Calculated properties

Hg2CdMgSe4 (space group P-1, no. 2), +2.4% biaxial strain in the (010) plane, other dimensions held | DFT (r2SCAN) | harmonic average of the effective mass of holes over crystal directions 0.837 m₀ | E_strained − E_unstrained 4.384 meV per atom | mean in-plane normal stress in the tension-positive convention 1.113 GPa
BaFeSbO6 (space group P312) | DFT (PBEsol) | harmonic average of the effective mass of holes over crystal directions 2.879 m₀ | largest on-site spin moment 2.264 μ_B | optical transition energy (median) 3.509 eV